DFT results

Q: What does r2SCAN+rVV10 and HSE06 give for tolbachite (copper(II) chloride) in C2/m?
A: The ε$_{inf}$ is 3.73, the phonon contribution to the static permittivity is 2.19, the index of refraction is 1.93, the birefringence magnitude is 0.507, the sub-gap reflectivity R is 0.101 and the electronic polarizability α$_e$ is 7.24 Å³ per formula unit.

Task: estimate the hybrid DFT (HSE06) result for yttrium oxyorthogermanate in Pnma.
Answer: ε$_{inf}$ 3.53, index of refraction 1.88, birefringence magnitude 0.032, sub-gap reflectivity R 0.093 and electronic polarizability α$_e$ 11.4 Å³ per formula unit
In the lab, Y2GeO5 (phase not stated) shows a refractive index of 1.848.

Q: What does hybrid DFT (HSE06) give for NaMg$_3$Al$_6$Si$_6$O$_{18}$(BO$_3$)$_3$(OH)$_4$ in R3m?
A: The ε$_{inf}$ is 2.59, the index of refraction is 1.61, the birefringence magnitude is 0.022, the sub-gap reflectivity R is 0.054 and the electronic polarizability α$_e$ is 43.7 Å³ per formula unit.
In experiments on NaMg3Al6Si6O18(BO3)3(OH)4 (R3m), the refractive index is 1.65 (dravite, at 589 nm, single value) and the size of the birefringence is 0.018 (dravite tourmaline).

Task: estimate the hybrid DFT (HSE06) result for NaFe(SeO3)2 in Pnma.
Answer: ε$_{inf}$ 3.62, index of refraction 1.90, birefringence magnitude 0.144, sub-gap reflectivity R 0.097 and electronic polarizability α$_e$ 14.9 Å³ per formula unit

Task: estimate the hybrid DFT (HSE06) result for NbTeS4 in P-1.
Answer: ε$_{inf}$ 9.56, index of refraction 3.09, birefringence magnitude 1.371, sub-gap reflectivity R 0.261 and electronic polarizability α$_e$ 25.4 Å³ per formula unit

Task: estimate the hybrid DFT (HSE06) result for BaCo$_3$O$_6$ in C2/m.
Answer: ε$_{inf}$ 5.03, index of refraction 2.24, birefringence magnitude 0.607, sub-gap reflectivity R 0.147 and electronic polarizability α$_e$ 17.4 Å³ per formula unit

Q: What does DFT (r2SCAN) give for aluminum phosphide in F$\bar{4}$3m (remark: a coarse k-mesh leaves it low)?
A: The clamped-ion permittivity is 7.3.
In the lab, it shows an electronic permittivity of 7.6 (cubic).

Task: estimate the hybrid DFT (HSE06) result for Ca3OsO6 in P21/c.
Answer: ε$_{inf}$ 4.76, index of refraction 2.18, birefringence magnitude 0.165, sub-gap reflectivity R 0.138 and electronic polarizability α$_e$ 16.9 Å³ per formula unit

Task: estimate the DFT (r2SCAN) result for BaCu2P2S6 in P-1.
Answer: ε$_{inf}$ 5.61, phonon contribution to the static permittivity 5.70, index of refraction 2.37, birefringence magnitude 0.361, sub-gap reflectivity R 0.165 and electronic polarizability α$_e$ 37.2 Å³ per formula unit

Q: What does r2SCAN+U and HSE06 give for ZnCr$_2$VO$_6$ in P1?
A: The ε$_{inf}$ is 5.35, the phonon contribution to the static permittivity is 9.66, the index of refraction is 2.31, the birefringence magnitude is 0.110, the sub-gap reflectivity R is 0.157 and the electronic polarizability α$_e$ is 14.0 Å³ per formula unit.

Task: estimate the HSE06, on the structure from r2SCAN+U result for LaGdCuTiO6 in P21/m.
Answer: ε$_{inf}$ 4.87

Task: estimate the r2SCAN and PBEsol+U result for La$_4$VOSe$_6$ in P6$_3$mc.
Answer: ε$_{inf}$ 8.69, phonon contribution to the static permittivity 12.9, index of refraction 2.95, birefringence magnitude 0.040, sub-gap reflectivity R 0.244 and electronic polarizability α$_e$ 50.4 Å³ per formula unit

Q: What does hybrid DFT (HSE06) give for MgNi$_2$O$_3$ in Immm?
A: The ε$_{inf}$ is 4.29, the index of refraction is 2.07, the birefringence magnitude is 0.058, the sub-gap reflectivity R is 0.122 and the electronic polarizability α$_e$ is 6.88 Å³ per formula unit.

Task: estimate the r2SCAN and r2SCAN+rVV10 result for Ba$_4$In$_2$O$_7$ in Cmcm (remark: has imaginary modes).
Answer: ε$_{inf}$ 4.09, index of refraction 2.02, birefringence magnitude 0.014, sub-gap reflectivity R 0.114, electronic polarizability α$_e$ 29.4 Å³ per formula unit and largest ω$_{LO}$ among the polar modes 686 cm^-1

Q: What does hybrid DFT (HSE06) give for Y$_2$MnSbO$_7$ in Imma?
A: The ε$_{inf}$ is 4.24, the index of refraction is 2.06, the birefringence magnitude is 0.156, the sub-gap reflectivity R is 0.120 and the electronic polarizability α$_e$ is 16.6 Å³ per formula unit.

Q: What does hybrid DFT (HSE06) give for Cu3 S3 Tm1 in No. 148?
A: The ε$_{inf}$ is 7.26, the minimum optical phonon frequency at q = 0 is 75 cm^-1 and the highest zone-centre phonon wavenumber with the longitudinal-optical (LO) correction is 330 cm^-1.